DFT results

## BaAlSn (space group Pnma)
DFT-r2SCAN results
quadrupole coupling size (Al): 4.01 MHz
highest NQR line (Al): 1.17 MHz
field gradient Vzz (Sn): 9.77 ×10²¹ V/m²
field gradient's asymmetry (Sn): 0.35

## Cs₂KMnCl₆ (space group I4/mmm)
r2SCAN+U+rVV10 results
quadrupole coupling size (K): 2.31 MHz
highest NQR line (K): 1.16 MHz
field gradient Vzz (Mn): -5.09 ×10²¹ V/m²
field gradient's asymmetry (Mn): 0.00
quadrupole coupling size (Mn): 40.6 MHz
highest NQR line (Mn): 12.2 MHz

## C₁₄H₈ClCrHgNO₃ (space group P2₁)
r2SCAN+rVV10 results
quadrupole coupling size (Cr): 12.8 MHz
highest NQR line (Cr): 6.42 MHz
field gradient Vzz (Cl): 18.8 ×10²¹ V/m²
field gradient's asymmetry (Cl): 0.10
quadrupole coupling size (Cl): 37.2 MHz
highest NQR line (Cl): 18.6 MHz

## C₁₈H₂₀N₂NiO₄ (space group P1̄)
r2SCAN+rVV10 results
quadrupole coupling size (Ni): 77.6 MHz
highest NQR line (Ni): 39.4 MHz

## La2Pd2Pb (space group P4/mbm)
DFT-r2SCAN results
quadrupole coupling size (Pd): 206 MHz
highest NQR line (Pd): 61.5 MHz
field gradient Vzz (Pb): 15.7 ×10²¹ V/m²
field gradient's asymmetry (Pb): 0.00

## Rb₂SrPbCl₆ (space group P2₁/c)
r2SCAN+rVV10 results
quadrupole coupling size (Sr): 5.31 MHz
highest NQR line (Sr): 0.844 MHz
field gradient Vzz (Pb): -2.32 ×10²¹ V/m²
field gradient's asymmetry (Pb): 0.89

## HfTaAl2 (space group P4/mmm)
DFT-r2SCAN results
quadrupole coupling size (Ta): 1076 MHz
highest NQR line (Ta): 231 MHz
field gradient Vzz (Al): -2.68 ×10²¹ V/m²
field gradient's asymmetry (Al): 0.04
quadrupole coupling size (Al): 9.49 MHz
highest NQR line (Al): 2.84 MHz

## Li2Cu2HfS4 (space group C2/m)
DFT-r2SCAN results
quadrupole coupling size (Cu): 4.56 MHz
highest NQR line (Cu): 2.62 MHz
field gradient Vzz (Hf): 8.28 ×10²¹ V/m²
field gradient's asymmetry (Hf): 0.56
quadrupole coupling size (Hf): 675 MHz
highest NQR line (Hf): 140 MHz